First-principles data

Within r²SCAN, the (112) face of Mo2NiPt in Pmma (NM calculation) is found to have an E_vac − EF of 4.76 eV. Within r²SCAN+rVV10, P63/mmc La(0001) on Fm-3m TaN(100) is found to have an ideal work of separation of 2.47 J/m2, a minimum distance across the interface d_min of 2.47 angstrom and a contact potential difference (CPD) of 0.339 eV. Within r²SCAN+U+rVV10, titanium(III) oxybromide in Pmmn is found to have an E_f of -2.44 eV per atom. Within HSE06, the (010) surface of Li3TaO4 in C2/m (6.1 Å film) is found to have a surface electron affinity χ of 1.77 eV.